PBE+U gives Mn₂VO₅ [C2/c] a ΔHf of -2.12 eV atom⁻¹.
r²SCAN+rVV10 gives InSbS [Pbam] a ΔHf of -0.46 eV atom⁻¹.
r2SCAN meta-GGA predicts that Nb₂Co₂Ir [P4/mbm] has a ΔHf of -0.26 eV atom⁻¹.
r2SCAN meta-GGA gives MgFeZn [Imma] a ΔHf of 0.01 eV atom⁻¹.
r²SCAN+rVV10 predicts that AsTe3 [R-3m] has a ΔHf of 0.10 eV atom⁻¹.
r2SCAN meta-GGA gives Rb₂Cu₂ScS₄ [C2/m] a ΔHf of -1.27 eV atom⁻¹.
r2SCAN meta-GGA gives Ni₅Ag₄ [I4/mmm] a ΔHf of 0.27 eV atom⁻¹.
r²SCAN+rVV10 gives Y₆P₃Te₂S [C2/m] a ΔHf of -1.93 eV atom⁻¹.
r2SCAN meta-GGA gives CsCr₃S₃ [P6₃/m] a ΔHf of -1.01 eV atom⁻¹.
r2SCAN meta-GGA predicts that Ca₂InO₃F [P4/nmm] has a ΔHf of -2.75 eV atom⁻¹.
r²SCAN+rVV10 gives NiSi₂S₅ [I2₁2₁2₁] a ΔHf of -0.64 eV atom⁻¹.
r2SCAN meta-GGA gives Ti2MnPt9 [P4/mmm] a ΔHf of -0.81 eV atom⁻¹.